When TcH (#166) is calculated with r2SCAN meta-GGA, the ρ is 10.26 g/cc, the energy relative to competing phases is 24 meV/atom, the atomisation energy per atom is 4.35 eV atom⁻¹ and the DOS at the Fermi level is 0.29 per eV per atom.
We ran r2SCAN meta-GGA on LiLuO2 (C2/c) and found that its ρ is 7.46 g/cc, its energy relative to competing phases is 37 meV/atom and its atomisation energy per atom is 6.01 eV atom⁻¹.
When CuFe3S5 (#9) is calculated with r2SCAN meta-GGA, the ρ is 3.62 g/cc, the energy relative to competing phases is 39 meV/atom and the atomisation energy per atom is 4.13 eV atom⁻¹.
When FeTiO3 (Cc) is calculated with r²SCAN+U, the ρ is 4.79 g/cc and the energy relative to competing phases is 25 meV/atom. In the lab, FeTiO3 (ilmenite, R-3) shows a density of 4.8 g/cm³ (average for mineral).
When Mg2ThTe4 (#97) is calculated with r²SCAN+rVV10, the ρ is 6.16 g/cc and the atomisation energy per atom is 3.88 eV atom⁻¹.
When Sr2Ag2ZrS5 (C2/m) is calculated with r2SCAN meta-GGA, the ρ is 4.73 g/cc, the energy relative to competing phases is 13 meV/atom and the atomisation energy per atom is 4.54 eV atom⁻¹.
When CsCaAlF6 (F-43m) is calculated with DFT (PBE), the ρ is 3.51 g/cc, the energy relative to competing phases is 61 meV/atom and the atomisation energy per atom is 4.92 eV atom⁻¹.
We ran r²SCAN+U on Ni2Fe5OsO12 (#155) and found that its ρ is 6.32 g/cc and its energy relative to competing phases is 54 meV/atom.
We ran r2SCAN meta-GGA on c-Hf3N4 and found that its ρ is 13.02 g/cc, its energy relative to competing phases is 87 meV/atom and its atomisation energy per atom is 7.25 eV atom⁻¹. In the lab, it shows a density of 13.06 g/cm³ (cubic (c-Hf3N4)).
We ran r²SCAN+U on AlMoO(PO4)2 (#130) and found that its ρ is 3.23 g/cc and its energy relative to competing phases is -11 meV/atom.
When RbPt2HgTl (#119) is calculated with r2SCAN meta-GGA, the ρ is 11.58 g/cc, the atomisation energy per atom is 3.07 eV atom⁻¹ and the DOS at the Fermi level is 0.36 per eV per atom.
When cubic MnZrF6 is calculated with r2SCAN meta-GGA, the ρ is 3.10 g/cc and the atomisation energy per atom is 5.38 eV atom⁻¹. Measurements on it find a density of 3.177 g/cm³ (cubic, ordered ReO3 type, X-ray density).
We ran r2SCAN meta-GGA on Ca2Al2O5 (Pmc21) and found that its ρ is 3.48 g/cc, its energy relative to competing phases is 15 meV/atom and its atomisation energy per atom is 6.13 eV atom⁻¹. As measured, Ca2Al2O5 (Ima2) has a density of 3.481 g/cm³ (X-ray density).
When CoSeO4·H2O (C2/c) is calculated with r²SCAN+U, the ρ is 3.80 g/cc and the energy relative to competing phases is -27 meV/atom.
We ran r2SCAN meta-GGA on Ba2Bi2O5 (#14) and found that its ρ is 7.56 g/cc, its energy relative to competing phases is -21 meV/atom and its atomisation energy per atom is 4.63 eV atom⁻¹.
When SCl8 (P1) is calculated with rev-vdW-DF2, the ρ is 2.08 g/cc.